DFT results

At the r2SCAN+rVV10 level, Sr2NiRhGe2 [Ibam] shows an average volume of strontium atoms by Bader partitioning of 25.6 Å³, an average volume of nickel atoms by Bader partitioning of 14.3 Å³, an average volume of rhodium atoms by Bader partitioning of 19.4 Å³ and an average volume of germanium atoms by Bader partitioning of 30.0 Å³.